Simulation summary

We ran r2SCAN meta-GGA on Th2N2Se (P-3m1) and found that its bulk modulus is 123 GPa.